- CdLiPtTa (space group F-43m, No. 216): PBEsol lowest ω_opt(Γ) (< 0 if imaginary) 141.9 1/cm, ne − no 0.000
- zinc-blende ZnO, [110] axis strained uniaxially by -2.4%: CHGNet 0.3.0 (machine-learned potential) lowest ω_opt(Γ) (< 0 if imaginary) 329.6 1/cm
- SnSi4 (space group Imma): PET-OMAD-S (machine-learned potential) lowest ω_opt(Γ) (< 0 if imaginary) 26.37 1/cm
- AsS3Zn (space group C2/m, No. 12), (001) plane strained biaxially by +1%: PET-MAD-S 1.6+D3(BJ) (machine-learned potential) lowest ω_opt(Γ) (< 0 if imaginary) 51.60 1/cm
- Ca2InN4P (space group Pmn21, No. 31): r2SCAN+D4 lowest ω_opt(Γ) (< 0 if imaginary) 78.19 1/cm, relative permittivity εr (electronic contribution, averaged over directions) 5.220, direction-averaged n(0) 2.285
- TaW5 (space group Cmmm): MACE-MPA-0 (machine-learned potential) lowest ω_opt(Γ) (< 0 if imaginary) 146.2 1/cm
- AgTlI2 (space group I4/mcm), at 1 GPa: r2SCAN lowest ω_opt(Γ) (< 0 if imaginary) 23.28 1/cm
- Ga2O5Zn2 (space group R3m, No. 160), (10-10) plane strained biaxially by -3%: MACE-MPA-0 (machine-learned potential) lowest ω_opt(Γ) (< 0 if imaginary) 55.37 1/cm